First-principles data

- orthorhombic Sr2GaSnS5 (Cmc21, no. 36): r2SCAN C44 20.3 GPa, C55 37.4 GPa, C66 31.1 GPa
- CsPdPS4 (I4/mcm): r2SCAN+rVV10 E above hull 5 meV/atom, E_coh 3.75 eV/atom, theoretical density 2.99 g/cm3